DFT results

Pm-3m TaIr3(110) on F-43m ZnS(110) by r2SCAN+rVV10 -> minimum atom–atom distance between film and substrate 2.25 angstrom, interface dipole Δ -0.141 eV
TaO$_2$(110)/K$_2$PtS$_2$(011) junction by r2SCAN+rVV10 -> minimum atom–atom distance between film and substrate 2.46 angstrom, interface dipole Δ 1.70 eV
CrO$_2$(101)/TlBiTe$_2$(0001) junction by r2SCAN+rVV10 -> minimum atom–atom distance between film and substrate 2.50 angstrom, interface dipole Δ 1.56 eV
Sc$_3$InN(100)/TiSi$_2$(010) [Cmcm] junction by r2SCAN+rVV10 -> minimum atom–atom distance between film and substrate 2.67 angstrom